r2SCAN+U and HSE06 run on Sc2TiVO6 (space group R3) finished: stiffness coefficient c15 = -8.6 GPa
r2SCAN meta-GGA run on LaBSe3 (space group Pna21) finished: stiffness coefficient c11 = 53.1 GPa, stiffness coefficient c12 = 44.6 GPa, stiffness coefficient c13 = 39.3 GPa, stiffness coefficient c22 = 73.8 GPa, stiffness coefficient c23 = 32.5 GPa, stiffness coefficient c33 = 77.5 GPa
r2SCAN meta-GGA run on Mn3Ni5 (space group Cmmm) finished: stiffness coefficient c44 = 132 GPa, stiffness coefficient c55 = 142 GPa, stiffness coefficient c66 = 137 GPa
r2SCAN meta-GGA run on Ti2CuGa3 (space group Cm) finished: stiffness coefficient c44 = 86.8 GPa, stiffness coefficient c55 = 67.3 GPa, stiffness coefficient c66 = 85.6 GPa, stiffness coefficient c15 = 15.0 GPa, stiffness coefficient c25 = -2.4 GPa, stiffness coefficient c35 = 25.5 GPa
r2SCAN meta-GGA run on InAlRuO6 (space group P-31c) finished: stiffness coefficient c11 = 339 GPa, stiffness coefficient c12 = 147 GPa, stiffness coefficient c13 = 124 GPa, stiffness coefficient c33 = 220 GPa, stiffness coefficient c44 = 81.5 GPa, stiffness coefficient c15 = 7.1 GPa
r2SCAN+rVV10 run on C6H12Cl2GeSe2 (space group Cmc21) finished: stiffness coefficient c11 = 49.7 GPa, stiffness coefficient c12 = 2.0 GPa, stiffness coefficient c13 = 6.4 GPa, stiffness coefficient c22 = 17.2 GPa, stiffness coefficient c23 = 8.3 GPa, stiffness coefficient c33 = 24.2 GPa
r2SCAN+rVV10 run on Na2CeSb2Se6 (space group C2/m) finished: stiffness coefficient c46 = 4.8 GPa
r2SCAN+U run on orthorhombic perovskite NaVF3 finished: stiffness coefficient c11 = 134 GPa, stiffness coefficient c12 = 42.5 GPa, stiffness coefficient c13 = 67.8 GPa, stiffness coefficient c22 = 124 GPa, stiffness coefficient c23 = 39.1 GPa, stiffness coefficient c33 = 102 GPa